First-principles data

PET-MAD-S 1.6 (machine-learned potential) gives tetragonal In4Cl3Br (P4/mmm) a conventional cell volume of 229.0 Å³ and a number of atoms in the cell of 8.
GGA-PBEsol predicts that PtGeNiSi3 (Pm) has a conventional cell volume of 178.7 Å³ and a number of formula units Z of 2.